Computed values

orthorhombic BBe2N4P in #20
functional: r2SCAN meta-GGA
unit cell volume: 240.3 Å³
number of atoms in the cell: 32

trigonal Ca9Ge2O3Sn in #164
functional: GGA-PBE
unit cell volume: 327.3 Å³
number of formula units Z: 1

monoclinic O9Pb3SnTiZr in #8
functional: r2SCAN meta-GGA
unit cell volume (30 atoms): 411.7 Å³
volume per atom: 13.72 Å³

hexagonal HfMgS2 in #194
functional: r2SCAN meta-GGA
unit cell volume: 138.1 Å³
number of atoms in the cell: 8

trigonal Ga5InN6 in #164
functional: DFT-LDA
unit cell volume (12 atoms): 115.9 Å³

orthorhombic BCo in #62
functional: CHGNet 0.3.0 (machine-learned potential)
unit cell volume (8 atoms): 62.05 Å³
volume per atom: 7.756 Å³

Na2AgAsTe4 in I-4
functional: r²SCAN+D3(BJ)
unit cell volume (Z = 2): 508.0 Å³
volume per atom: 31.75 Å³

Ta2NbAsP2 in Amm2
functional: r2SCAN meta-GGA
unit cell volume (12 atoms): 196.6 Å³
volume per atom: 16.39 Å³

rhombohedral O2SiV in #166
functional: PET-OMat-S (machine-learned potential)
remark: doubtful: it relaxed to a cell whose proportions differ from the given one's by over 8%
unit cell volume (hexagonal axes, 12 atoms): 136.6 Å³

FeHPO4·H2O in P21
functional: r²SCAN+U
unit cell volume (Z = 2): 212.8 Å³
volume per atom: 10.64 Å³

ZrTaSi2 in Immm
functional: GGA-PBE
unit cell volume (8 atoms): 136.1 Å³
volume per atom: 17.01 Å³

orthorhombic AlAsGaIn2P3 in #25
functional: DFT-LDA
unit cell volume (8 atoms): 182.5 Å³

RbO in P-62m
functional: r2SCAN meta-GGA
unit cell volume (12 atoms): 252.3 Å³

tetragonal O6Pb2RuSn in #123
functional: DFT-LDA
unit cell volume: 123.3 Å³
number of atoms in the cell: 10
volume per atom: 12.33 Å³

Sr2Pd3Ga4Si in P-4m2
functional: r2SCAN meta-GGA
unit cell volume (Z = 1): 198.1 Å³

orthorhombic BiCdEuK2Sb in #24
functional: HSE06 hybrid DFT
unit cell volume: 901.1 Å³
number of formula units Z: 4

Au2B2S2TeSe in C2
functional: MACE-MPA-0 (machine-learned potential)
unit cell volume: 313.5 Å³
number of formula units Z: 2

monoclinic Mg5P2Si in #12
functional: r²SCAN+rVV10
unit cell volume: 1378 Å³
number of atoms in the cell: 64

rhombohedral Pd3SeTe in #146
functional: GGA-PBEsol
unit cell volume (hexagonal axes): 292.2 Å³
number of formula units Z: 3

tetragonal Se3W in #130
functional: r2SCAN meta-GGA
unit cell volume: 480.8 Å³
number of formula units Z: 4

trigonal CN2Ti2V in #164
functional: BLYP
remark: doubtful
unit cell volume: 58.85 Å³
number of formula units Z: 1
volume per atom: 9.808 Å³

RuNi2Ge6 in P-3m1
functional: DFT-LDA
unit cell volume: 139.6 Å³
number of formula units Z: 1
volume per atom: 15.51 Å³

cubic BeF2 in #217
functional: r2SCAN meta-GGA
unit cell volume (36 atoms): 575.6 Å³
volume per atom: 15.99 Å³

tetragonal Ga2Se5 in #87
functional: HSEsol
unit cell volume (Z = 2): 336.1 Å³